DFT results

SnC2O4 in C2/c by an optimally tuned hybrid (PBE-based, with a spin-orbit correction) -> calculated band gap indirectness (E_dir − E_g) from the optimally tuned hybrid 0.05 eV